DFT results

Formula & Symmetry & Functional & Result \\
\hline
Co3B & Pnma & DFT (r2SCAN) & Fermi-level DOS projected onto Co 3d orbitals (per eV per Co atom) 0.93; Fermi-level DOS projected onto B 2p orbitals (per eV per B atom) 0.18 \\
V₅IrPt₄ & P4/mmm, No. 123 & DFT (r2SCAN) & Fermi-level DOS projected onto V 3d orbitals (per eV per V atom) 0.93; Fermi-level DOS projected onto Ir 5d orbitals (per eV per Ir atom) 0.37; Fermi-level DOS projected onto Pt 5d orbitals (per eV per Pt atom) 0.19 \\
LaRuGa₄ & Pmma, No. 51 & DFT (r2SCAN) & Fermi-level DOS projected onto La 5d orbitals (per eV per La atom) 0.38; Fermi-level DOS projected onto La 4f orbitals (per eV per La atom) 0.096; Fermi-level DOS projected onto Ru 4d orbitals (per eV per Ru atom) 0.56; Fermi-level DOS projected onto Ga 4s orbitals (per eV per Ga atom) 0.025; Fermi-level DOS projected onto Ga 4p orbitals (per eV per Ga atom) 0.26 \\
GdRu2Al10 & Cmcm & DFT (r2SCAN) & Fermi-level DOS projected onto Gd 5d orbitals (per eV per Gd atom) 0.38; Fermi-level DOS projected onto Gd 4f orbitals (per eV per Gd atom) 0.035; Fermi-level DOS projected onto Ru 4d orbitals (per eV per Ru atom) 0.27; Fermi-level DOS projected onto Al 3p orbitals (per eV per Al atom) 0.15 \\
SrAgSn4 & P21/m & DFT (r2SCAN) & Fermi-level DOS projected onto Sr 4d orbitals (per eV per Sr atom) 0.29; Fermi-level DOS projected onto Ag 4d orbitals (per eV per Ag atom) 0.062; Fermi-level DOS projected onto Sn 5s orbitals (per eV per Sn atom) 0.083; Fermi-level DOS projected onto Sn 5p orbitals (per eV per Sn atom) 0.39 \\
Mn₃Sb₂ & R-3m, No. 166 & DFT (r2SCAN) & Fermi-level DOS projected onto Mn 3d orbitals (per eV per Mn atom) 0.50; Fermi-level DOS projected onto Sb 5s orbitals (per eV per Sb atom) 0.019; Fermi-level DOS projected onto Sb 5p orbitals (per eV per Sb atom) 0.30 \\
SrCu3Ga & Imma & DFT (r2SCAN) & Fermi-level DOS projected onto Sr 4d orbitals (per eV per Sr atom) 0.49; Fermi-level DOS projected onto Cu 3d orbitals (per eV per Cu atom) 0.11; Fermi-level DOS projected onto Ga 4s orbitals (per eV per Ga atom) 0.036; Fermi-level DOS projected onto Ga 4p orbitals (per eV per Ga atom) 0.84 \\
KHgZnF₆ & P-31c, No. 163 & DFT (r2SCAN) & Fermi-level DOS projected onto Hg 5d orbitals (per eV per Hg atom) 1.07; Fermi-level DOS projected onto Zn 3d orbitals (per eV per Zn atom) 0.31; Fermi-level DOS projected onto F 2p orbitals (per eV per F atom) 0.50 \\
BaSrGa & C2/m, No. 12 & DFT (r2SCAN) & Fermi-level DOS projected onto Ba 5d orbitals (per eV per Ba atom) 0.64; Fermi-level DOS projected onto Sr 4d orbitals (per eV per Sr atom) 0.48; Fermi-level DOS projected onto Ga 4s orbitals (per eV per Ga atom) 0.044; Fermi-level DOS projected onto Ga 4p orbitals (per eV per Ga atom) 0.65 \\
Pd₃Pt₂Au₄ & C2/m, No. 12 & DFT (r2SCAN) & Fermi-level DOS projected onto Pd 4d orbitals (per eV per Pd atom) 0.97; Fermi-level DOS projected onto Pt 5d orbitals (per eV per Pt atom) 1.08; Fermi-level DOS projected onto Au 5d orbitals (per eV per Au atom) 0.16 \\
ScCu₂Zn₂ & I4/mmm, No. 139 & DFT (r2SCAN) & Fermi-level DOS projected onto Sc 3d orbitals (per eV per Sc atom) 1.00; Fermi-level DOS projected onto Cu 3d orbitals (per eV per Cu atom) 0.089; Fermi-level DOS projected onto Zn 3d orbitals (per eV per Zn atom) 0.008 \\
Ni₂RhPt₅ & Pbam, No. 55 & DFT (r2SCAN) & Fermi-level DOS projected onto Ni 3d orbitals (per eV per Ni atom) 1.65; Fermi-level DOS projected onto Rh 4d orbitals (per eV per Rh atom) 1.40; Fermi-level DOS projected onto Pt 5d orbitals (per eV per Pt atom) 0.89 \\
MnV₂Se₄S₂ & R3m, No. 160 & r2SCAN+rVV10 & Fermi-level DOS projected onto Mn 3d orbitals (per eV per Mn atom) 0.35; Fermi-level DOS projected onto V 3d orbitals (per eV per V atom) 0.30; Fermi-level DOS projected onto Se 4p orbitals (per eV per Se atom) 0.028; Fermi-level DOS projected onto S 3p orbitals (per eV per S atom) 0.37 \\
CaPtAl4 & Pmma & DFT (r2SCAN) & Fermi-level DOS projected onto Ca 3d orbitals (per eV per Ca atom) 0.22; Fermi-level DOS projected onto Pt 5d orbitals (per eV per Pt atom) 0.15; Fermi-level DOS projected onto Al 3p orbitals (per eV per Al atom) 0.12 \\
NbNi₄Pd & F-43m, No. 216 & DFT (r2SCAN) & Fermi-level DOS projected onto Nb 4d orbitals (per eV per Nb atom) 0.40; Fermi-level DOS projected onto Ni 3d orbitals (per eV per Ni atom) 0.57; Fermi-level DOS projected onto Pd 4d orbitals (per eV per Pd atom) 0.13 \\
SrPdZn₂Sn & Imm2, No. 44 & DFT (r2SCAN) & Fermi-level DOS projected onto Sr 4d orbitals (per eV per Sr atom) 0.49; Fermi-level DOS projected onto Pd 4d orbitals (per eV per Pd atom) 0.23; Fermi-level DOS projected onto Zn 3d orbitals (per eV per Zn atom) 0.009; Fermi-level DOS projected onto Sn 5s orbitals (per eV per Sn atom) 0.041; Fermi-level DOS projected onto Sn 5p orbitals (per eV per Sn atom) 0.56 \\
SrNiSnAs & Cmcm, No. 63 & DFT (r2SCAN) & Fermi-level DOS projected onto Sr 4d orbitals (per eV per Sr atom) 0.27; Fermi-level DOS projected onto Ni 3d orbitals (per eV per Ni atom) 0.63; Fermi-level DOS projected onto Sn 5s orbitals (per eV per Sn atom) 0.092; Fermi-level DOS projected onto Sn 5p orbitals (per eV per Sn atom) 0.35; Fermi-level DOS projected onto As 4s orbitals (per eV per As atom) 0.035; Fermi-level DOS projected onto As 4p orbitals (per eV per As atom) 0.49 \\
MnNi₆Al₅ & Cmmm, No. 65 & DFT (r2SCAN) & Fermi-level DOS projected onto Mn 3d orbitals (per eV per Mn atom) 0.29; Fermi-level DOS projected onto Ni 3d orbitals (per eV per Ni atom) 0.50; Fermi-level DOS projected onto Al 3p orbitals (per eV per Al atom) 0.24 \\
La₄Rh₂Pd & I-42d, No. 122 & DFT (r2SCAN) & Fermi-level DOS projected onto La 5d orbitals (per eV per La atom) 0.22; Fermi-level DOS projected onto La 4f orbitals (per eV per La atom) 0.026; Fermi-level DOS projected onto Rh 4d orbitals (per eV per Rh atom) 0.059; Fermi-level DOS projected onto Pd 4d orbitals (per eV per Pd atom) 0.032 \\
TiRhIr6 & Fm-3m & DFT (r2SCAN) & Fermi-level DOS projected onto Ti 3d orbitals (per eV per Ti atom) 0.40; Fermi-level DOS projected onto Rh 4d orbitals (per eV per Rh atom) 0.68; Fermi-level DOS projected onto Ir 5d orbitals (per eV per Ir atom) 0.63 \\
Ti₄InC₂Se & P-6m2, No. 187 & DFT (r2SCAN) & Fermi-level DOS projected onto Ti 3d orbitals (per eV per Ti atom) 0.45; Fermi-level DOS projected onto In 5s orbitals (per eV per In atom) 0.027; Fermi-level DOS projected onto In 5p orbitals (per eV per In atom) 0.12; Fermi-level DOS projected onto C 2p orbitals (per eV per C atom) 0.020; Fermi-level DOS projected onto Se 4p orbitals (per eV per Se atom) 0.028 \\
Sr₂Zn₇Si & P-4m2, No. 115 & DFT (r2SCAN) & Fermi-level DOS projected onto Sr 4d orbitals (per eV per Sr atom) 0.77; Fermi-level DOS projected onto Zn 3d orbitals (per eV per Zn atom) 0.009; Fermi-level DOS projected onto Si 3p orbitals (per eV per Si atom) 0.40 \\
Sc₈CuAg₂ & C2/m, No. 12 & DFT (r2SCAN) & Fermi-level DOS projected onto Sc 3d orbitals (per eV per Sc atom) 0.78; Fermi-level DOS projected onto Cu 3d orbitals (per eV per Cu atom) 0.24; Fermi-level DOS projected onto Ag 4d orbitals (per eV per Ag atom) 0.049 \\
Ba₂Fe₂Si₂C & C2/m, No. 12 & DFT (r2SCAN) & Fermi-level DOS projected onto Ba 5d orbitals (per eV per Ba atom) 0.31; Fermi-level DOS projected onto Fe 3d orbitals (per eV per Fe atom) 0.96; Fermi-level DOS projected onto Si 3p orbitals (per eV per Si atom) 0.31; Fermi-level DOS projected onto C 2p orbitals (per eV per C atom) 0.16 \\
Pd12Ag5Au & C2/m & DFT (r2SCAN) & Fermi-level DOS projected onto Pd 4d orbitals (per eV per Pd atom) 1.25; Fermi-level DOS projected onto Ag 4d orbitals (per eV per Ag atom) 0.13; Fermi-level DOS projected onto Au 5d orbitals (per eV per Au atom) 0.39 \\
ScPdAs & P2₁/m, No. 11 & DFT (r2SCAN) & Fermi-level DOS projected onto Sc 3d orbitals (per eV per Sc atom) 0.20; Fermi-level DOS projected onto Pd 4d orbitals (per eV per Pd atom) 0.076; Fermi-level DOS projected onto As 4s orbitals (per eV per As atom) 0.003; Fermi-level DOS projected onto As 4p orbitals (per eV per As atom) 0.060 \\
La2NiGe3 & Fmmm & DFT (r2SCAN) & Fermi-level DOS projected onto La 5d orbitals (per eV per La atom) 0.82; Fermi-level DOS projected onto La 4f orbitals (per eV per La atom) 0.069; Fermi-level DOS projected onto Ni 3d orbitals (per eV per Ni atom) 0.58; Fermi-level DOS projected onto Ge 4s orbitals (per eV per Ge atom) 0.008; Fermi-level DOS projected onto Ge 4p orbitals (per eV per Ge atom) 0.20 \\
CrB-type ScSi & Cmcm & DFT (r2SCAN) & Fermi-level DOS projected onto Sc 3d orbitals (per eV per Sc atom) 0.74; Fermi-level DOS projected onto Si 3p orbitals (per eV per Si atom) 0.15 \\
LaMgZn & P-6m2, No. 187 & DFT (r2SCAN) & Fermi-level DOS projected onto La 5d orbitals (per eV per La atom) 1.34; Fermi-level DOS projected onto La 4f orbitals (per eV per La atom) 0.14; Fermi-level DOS projected onto Zn 3d orbitals (per eV per Zn atom) 0.009 \\
MgPd₂Zn & P4/mmm, No. 123 & DFT (r2SCAN) & Fermi-level DOS projected onto Pd 4d orbitals (per eV per Pd atom) 0.091; Fermi-level DOS projected onto Zn 3d orbitals (per eV per Zn atom) 0.008 \\
SrCuSn2 & Cmcm & DFT (r2SCAN) & Fermi-level DOS projected onto Sr 4d orbitals (per eV per Sr atom) 0.32; Fermi-level DOS projected onto Cu 3d orbitals (per eV per Cu atom) 0.11; Fermi-level DOS projected onto Sn 5s orbitals (per eV per Sn atom) 0.048; Fermi-level DOS projected onto Sn 5p orbitals (per eV per Sn atom) 0.36 \\
BaAl₃Ge₂ & C2/m, No. 12 & DFT (r2SCAN) & Fermi-level DOS projected onto Ba 5d orbitals (per eV per Ba atom) 0.23; Fermi-level DOS projected onto Al 3p orbitals (per eV per Al atom) 0.11; Fermi-level DOS projected onto Ge 4s orbitals (per eV per Ge atom) 0.015; Fermi-level DOS projected onto Ge 4p orbitals (per eV per Ge atom) 0.13 \\